DFT results

At the DFT-PBEsol level, the neutral He interstitial in ZnIn2GeO6 (space group R3, no. 146) (pure-element reservoirs, 40-atom supercell) shows a formation energy of 1.27 eV. According to DFT (r2SCAN), the neutral O vacancy in monoclinic BaSi2O5 (8f site at (0.07, 0.12, 0.18), O-rich conditions) has a formation energy of 5.43 eV.